* La₂CaS₄ (I4̄2d): r²SCAN energy separation between the two highest valence bands 0.00 eV
* YSc3Se6 (P21/m): r²SCAN energy separation between the two highest valence bands 0.33 eV
* ZnBaF₄ (Pnma): r²SCAN energy separation between the two highest valence bands 0.00 eV
* SnIn₂Rb₂O₆ (C2/m): r²SCAN energy separation between the two highest valence bands 0.00 eV
* C₁₄H₁₂N₂O₃S (P1̄): r²SCAN+rVV10 energy separation between the two highest valence bands 0.07 eV
* Ag₃Na₂KCl₆ (C2/m): r²SCAN+rVV10 energy separation between the two highest valence bands 0.08 eV
* GeSbTe₃ (R3̄): r²SCAN+rVV10 energy separation between the two highest valence bands 0.92 eV
* C₆H₁₅CdN₉O₃ (Cc): r²SCAN+rVV10 energy separation between the two highest valence bands 0.00 eV
* HgB₂C₈N₈ (P3̄m1): r²SCAN+rVV10 energy separation between the two highest valence bands 0.00 eV
* Rh₂K₃Cl₉ (P6₃/mmc): r²SCAN+rVV10 energy separation between the two highest valence bands 0.00 eV
* Ba2ZnSi2S7 (C2/c): r²SCAN+rVV10 energy separation between the two highest valence bands 0.02 eV
* Rb₂AsF₆Br (C2/m): r²SCAN energy separation between the two highest valence bands 0.04 eV